Computed values

InAlSb2 in P-4m2
functional: HSE06, on the structure from r²SCAN+rVV10
electronic permittivity in HSE06: 11.44

zinc-blende GeSi in F-43m
functional: HSE06, on the structure from r²SCAN+rVV10
electronic permittivity in HSE06: 12.26